crystal  space group  theory  net magnetic moment [μB/formula unit]
BeSiN2 (beryllium silicon nitride)  P41212, no. 92  r2SCAN  0.00
Na4 Pa3 Sc1 Te8  R-3m, no. 166  r2SCAN+rVV10  0.00